1. C7H7ClCoN2O4 in C2/c, #15: r2SCAN+rVV10 effective hole mass in the layer plane 13 m0, valence-band density-of-states effective mass 9.7 m0, Nv at room temperature 7.6e+20 per cm³, energy offset ΔE to the next same-spin valence band 0.00 eV, E_VBM − E_VBM(opposite spin) 0.45 eV
2. In2Sr6ON in Fm-3m, #225: r2SCAN+rVV10 Pugh ratio (K/G) 1.32, vl 4.34 km s⁻¹, transverse elastic wave velocity vt 2.67 km s⁻¹, average elastic wave velocity vm 2.94 km s⁻¹, Debye temperature θD 287 K, glass limit of κ_lat 0.58 W m-1 K-1
3. V2OF7 in Cm, #8: r2SCAN+U+rVV10 energy separation between the spin-up and spin-down valence band maxima 2.04 eV, energy of the other spin channel's band edge above the conduction band minimum 0.19 eV
4. CrMgBiO5 in P21/c, #14: r2SCAN+U hole effective mass along the b axis 1.8 m0, hole effective mass at 2° from the a axis 2.7 m0, effective hole mass along a direction tilted 2° from the normal to the a–b plane 4.9 m0
5. Pb2CaBr6 in R-3m, #166: optB88-vdW wavenumber of the lowest-lying optical phonon at the Brillouin zone centre (negative if imaginary) 18.04 cm-1
6. interface of AlSb with AlGaSb (Al fraction 0.125) on a (001) InAs substrate: HSE06 + SOC Ec(Al0.125Ga0.875Sb) - Ec(AlSb) -0.295 eV, Ev(AlSb) - Ev(Al0.125Ga0.875Sb) -0.392 eV, calculated Eg(AlSb) 1.419 eV, calculated Eg(Al0.125Ga0.875Sb) 0.733 eV
7. In2Ag2TeS3 in C2, #5: r2SCAN+rVV10 and r2SCAN (remark: signs depend on the cell's orientation) piezoelectric coefficient e34 0.25 C m⁻², piezoelectric coefficient e36 0.17 C m⁻²
8. film of Cu3Au(111) on W2C(010): r2SCAN+rVV10 ideal work of separation (W_sep) 3.87 J m⁻², shortest distance across the interface 1.99 Å, Φ(Cu3Au) − Φ(W2C) 0.23 eV
9. RhSr3O6 in R-3, #148: r2SCAN meta-GGA distance to the convex hull 45 meV/atom, cohesive energy of the solid 4.92 eV/atom, ρ_calc 4.85 g/cm^3
10. Sn3PdNi2Sc3 in P-62m, #189: r2SCAN meta-GGA nearest-neighbour bond length d(Ni–Sn) 2.63 Å, nearest-neighbour bond length d(Pd–Sn) 2.73 Å, nearest-neighbour bond length d(Sc–Ni) 2.87 Å
11. In3CuP2S2 in P-4m2, #115: HSE06 hybrid DFT calculated band-gap energy 1.02 eV
12. Fe2Mn2Sc4Si3Ge in Pm, #6: HSE06 hybrid DFT net magnetic moment μ 1.09 Bohr magnetons per atom